tetragonal NaCaYCdF8 (No. 119) by r2SCAN → in-plane electron effective mass m*ab 0.62 m_0, electron effective mass along the c axis 0.70 m_0
trigonal CsPrGeI6 (No. 149) by r2SCAN+rVV10 → in-plane electron effective mass m*ab 1.8 m_0, electron effective mass along the c axis 6.3 m_0
triclinic C12H17AlK4O18 (No. 2) by r2SCAN+rVV10 → electron effective mass at 21° from the normal to the bc plane 9.3 m_0, electron effective mass at 20° from the b axis 13 m_0, electron effective mass along a direction 12° from [1−11] 30 m_0
tetragonal NiAlIO6 (No. 102) by r2SCAN → in-plane electron effective mass m*ab 0.46 m_0, electron effective mass along the c axis 0.42 m_0
BaBe2Ge2O7 (Pmn21) by r2SCAN → b-axis electron effective mass 0.45 m_0, electron effective mass along the c axis 0.45 m_0, conduction-band effective mass along a 0.47 m_0
rhombohedral RbLi6SbO6 (No. 166) by r2SCAN → in-plane electron effective mass m*ab 0.47 m_0, electron effective mass along the c axis 0.64 m_0
trigonal CsMnIO6 (No. 149) by r2SCAN → in-plane electron effective mass m*ab 1.9 m_0, electron effective mass along the c axis 22 m_0
rhombohedral CuZnTi(PO4)3 (No. 161) by r2SCAN → in-plane electron effective mass m*ab 11 m_0, electron effective mass along the c axis 16 m_0
trigonal RbAuGa2Br8 (No. 147) by r2SCAN+rVV10 → in-plane electron effective mass m*ab 0.36 m_0, electron effective mass along the c axis 0.33 m_0
monoclinic Sr2HoOsO6 (No. 12) by r2SCAN → effective electron mass along a* 0.59 m_0, electron effective mass along the c axis 1.1 m_0, b-axis electron effective mass 1.1 m_0
PdZrF6 (P-31c) by r2SCAN → electron effective mass along the c axis 32 m_0
C10H22Cl4N2Pd (P21/c) by r2SCAN+rVV10 → electron effective mass along the c axis 10 m_0, b-axis electron effective mass 14 m_0, conduction-band effective mass along a 48 m_0
Tl2CuHgI6 (C2/m) by r2SCAN+rVV10 → b-axis electron effective mass 0.67 m_0, electron effective mass along a direction 7° from [10−1] 6.5 m_0, electron effective mass along a direction 16° from [101] 16 m_0
triclinic K2AgPS4 (No. 2) by r2SCAN+rVV10 → electron effective mass at 4° from the b axis 0.49 m_0, electron effective mass along a direction 23° from [111] 2.9 m_0, electron effective mass along a direction 16° from [10−1] 4.6 m_0
triclinic C3H11NO7P2Zn (No. 2) by r2SCAN+rVV10 → electron effective mass along a direction 10° from [1−10] 0.61 m_0, electron effective mass along a direction 25° from [10−1] 0.75 m_0, electron effective mass along a direction 13° from [011] 0.78 m_0
monoclinic Bi2ZnSnO6 (No. 14) by r2SCAN → b-axis electron effective mass 0.80 m_0, electron effective mass at 7° from the a axis 0.83 m_0, electron m* at 7° relative to the a–b plane normal 1.1 m_0
rhombohedral K6GeBr8 (No. 148) by r2SCAN+rVV10 → in-plane electron effective mass m*ab 2.8 m_0, electron effective mass along the c axis 2.2 m_0
triclinic C6H10N4O8S2Zn (No. 2) by r2SCAN+rVV10 → electron effective mass along a direction 13° from [10−1] 3.9 m_0, electron effective mass at 19° from the a axis 7.2 m_0
orthorhombic Ba3SeS2 (No. 71) by r2SCAN+rVV10 → b-axis electron effective mass 0.41 m_0, conduction-band effective mass along a 0.45 m_0, electron effective mass along the c axis 0.45 m_0
NbN (I41md) by r2SCAN → in-plane electron effective mass m*ab 0.54 m_0, electron effective mass along the c axis 0.52 m_0
tetragonal Ba2Cu2SeSF2 (No. 99) by r2SCAN → in-plane electron effective mass m*ab 0.35 m_0, electron effective mass along the c axis 1.5 m_0
monoclinic Rb2TiOs3O12 (No. 5) by r2SCAN → electron effective mass along the c axis 1.0 m_0, b-axis electron effective mass 1.9 m_0
rhombohedral RbNa2Cu3P2 (No. 166) by r2SCAN → in-plane electron effective mass m*ab 0.19 m_0, electron effective mass along the c axis 1.0 m_0
rhombohedral Rb4La3UTe8 (No. 166) by r2SCAN+rVV10 → in-plane electron effective mass m*ab 0.59 m_0, electron effective mass along the c axis 0.81 m_0
trigonal W3MoSe4S4 (No. 156) by r2SCAN+rVV10 → in-plane electron effective mass m*ab 0.43 m_0
triclinic Ho2(C2O4)(HPO3)2·4H2O (No. 2) by r2SCAN → electron effective mass along a direction 9° from [011] 6.8 m_0, electron effective mass at 9° from the normal to the bc plane 11 m_0
monoclinic KAgCrCl6 (No. 5) by r2SCAN+U+rVV10 → b-axis electron effective mass 6.1 m_0
PbRhH2F8 (C2/m) by r2SCAN+rVV10 → electron effective mass along a direction 2° from [10−1] 13 m_0, electron effective mass along a direction 12° from [101] 17 m_0, b-axis electron effective mass 34 m_0
monoclinic Ba6PN2F3 (No. 12) by r2SCAN+rVV10 → electron mass 15° off the c-axis 0.58 m_0, electron effective mass at 15° from the normal to the bc plane 0.64 m_0, b-axis electron effective mass 0.68 m_0
PbNpZrO6 (P-31c) by r2SCAN → in-plane electron effective mass m*ab 13 m_0, electron effective mass along the c axis 18 m_0
orthorhombic NdGdS3 (No. 63) by r2SCAN → conduction-band effective mass along a 0.39 m_0, electron effective mass along the c axis 0.64 m_0, b-axis electron effective mass 0.67 m_0
tetragonal Na6BaO4 (No. 137) by r2SCAN → in-plane electron effective mass m*ab 0.42 m_0, electron effective mass along the c axis 0.43 m_0